Computed values

Formula & Space group & Functional & Result & measured \\
\hline
trigonal Ca$_{2}$O$_{4}$Si & No. 164 & r2SCAN meta-GGA & ρ 2.93 g/cm^3; cohesive energy 6.11 eV per atom & density = 2.96 g/cm³ (α, 1773 K, X-ray powder diffraction) \\
trigonal I$_{9}$In$_{4}$Rb$_{5}$ & No. 164 & r2SCAN meta-GGA & ρ 3.96 g/cm^3; energy relative to competing phases 28 meV per atom; cohesive energy 2.54 eV per atom & - \\
Sr2YTaO6 & P21/c & DFT (PBEsol) & ρ 6.48 g/cm^3 & - \\
monoclinic Mn$_{2}$Ni$_{4}$Zn & No. 10 & r2SCAN meta-GGA & ρ 8.33 g/cm^3; energy relative to competing phases 48 meV per atom; cohesive energy 4.00 eV per atom; N(E$_{F}$) 0.43 per eV per atom & - \\
BeB2N2 & P3m1 & r2SCAN meta-GGA & ρ 3.01 g/cm^3; energy relative to competing phases 494 meV per atom; cohesive energy 5.79 eV per atom & - \\
tetragonal CaCuN & No. 123 & r2SCAN meta-GGA & ρ 4.26 g/cm^3; energy relative to competing phases 89 meV per atom; cohesive energy 4.16 eV per atom; N(E$_{F}$) 0.15 per eV per atom & - \\
rhombohedral B$_{3}$NaSi & No. 166 & r2SCAN meta-GGA & ρ 2.35 g/cm^3; energy relative to competing phases -63 meV per atom; cohesive energy 5.02 eV per atom & - \\
hexagonal Cu$_{3}$KNa$_{2}$Te$_{3}$ & No. 194 & r²SCAN+rVV10 & ρ 4.91 g/cm^3; energy relative to competing phases 28 meV per atom; cohesive energy 3.18 eV per atom & - \\
rhombohedral Ca$_{3}$I$_{8}$Sn & No. 166 & r²SCAN+rVV10 & ρ 4.30 g/cm^3; energy relative to competing phases 1 meV per atom; cohesive energy 3.33 eV per atom & - \\
orthorhombic CdPt$_{3}$S$_{4}$ & No. 47 & r2SCAN meta-GGA & ρ 8.33 g/cm^3; energy relative to competing phases 98 meV per atom; cohesive energy 4.25 eV per atom & - \\
monoclinic Be$_{6}$Fe$_{6}$Hf & No. 12 & r2SCAN meta-GGA & ρ 6.90 g/cm^3; energy relative to competing phases 110 meV per atom; cohesive energy 4.51 eV per atom; N(E$_{F}$) 0.47 per eV per atom & - \\
tetragonal Lu$_{2}$O$_{2}$Sb & No. 139 & r²SCAN+rVV10 & ρ 9.21 g/cm^3; energy relative to competing phases -14 meV per atom; cohesive energy 6.48 eV per atom; N(E$_{F}$) 0.12 per eV per atom & - \\
cubic CuGd$_{2}$Si & No. 225 & DFT (PBE) & ρ 7.70 g/cm^3; energy relative to competing phases 96 meV per atom; cohesive energy 4.30 eV per atom; N(E$_{F}$) 0.65 per eV per atom & - \\
cubic BiRuTh & No. 216 & DFT (PBEsol) & ρ 11.88 g/cm^3; N(E$_{F}$) 2.15 per eV per atom & - \\
Ba2HfS4 & I4/mmm & r²SCAN+rVV10 & ρ 5.06 g/cm^3; cohesive energy 5.61 eV per atom & - \\
orthorhombic C$_{3}$Hf$_{2}$Ti & No. 71 & DFT (PBEsol) & ρ 10.61 g/cm^3; mean NN distance 2.235 angstrom; a-axis lattice constant 3.192 angstrom; cell length b 4.521 angstrom; lattice constant c 9.563 angstrom; ⟨d$_{NN}$⟩ (Hf site, 6-fold coordination) 2.270 angstrom & - \\
tetragonal AsNi$_{9}$ & No. 83 & DFT (PBE) & ρ 8.99 g/cm^3; energy relative to competing phases 34 meV per atom; cohesive energy 4.62 eV per atom; N(E$_{F}$) 1.66 per eV per atom & - \\
rhombohedral Fe$_{5}$Ni$_{2}$O$_{12}$Ru & No. 155 & r²SCAN+U & ρ 5.62 g/cm^3 & - \\
triclinic Br$_{2}$OSe & No. 2 & PBE+D3 & ρ 3.58 g/cm^3 & Br2OSe (phase not stated): density = 3.38 g/cm³ (298 K) \\
tetragonal Ac$_{2}$NiO$_{6}$Tc & No. 123 & r²SCAN+U & ρ 9.15 g/cm^3; energy relative to competing phases 15 meV per atom & - \\
tetragonal PbPd$_{2}$Tm$_{2}$ & No. 127 & DFT (PBE) & ρ 11.40 g/cm^3; energy relative to competing phases -44 meV per atom; N(E$_{F}$) 0.53 per eV per atom & - \\
L12 Pt$_{3}$Sc & No. 221 & r2SCAN meta-GGA & ρ 16.63 g/cm^3; cohesive energy 6.39 eV per atom; N(E$_{F}$) 0.73 per eV per atom & - \\
tetragonal AgAsPd$_{2}$ & No. 123 & r2SCAN meta-GGA & ρ 10.27 g/cm^3; cohesive energy 3.65 eV per atom; N(E$_{F}$) 0.339 per eV per atom & - \\
hexagonal Al$_{3}$LaNi$_{2}$ & No. 191 & r2SCAN meta-GGA & ρ 5.55 g/cm^3; energy relative to competing phases 61 meV per atom; cohesive energy 4.60 eV per atom; N(E$_{F}$) 0.60 per eV per atom & - \\